Simulation summary

compound & symmetry & functional & result \\
\hline
AsSc2Se & P4/mmm, tetragonal & TM & cell volume 80.32 Å³; number of atoms in the cell 4 \\
Al3As2InP2 & P1, triclinic & GFN1-xTB (tight binding) & unit cell volume 360.2 Å³; number of atoms in the cell 16; volume per atom 22.52 Å³ \\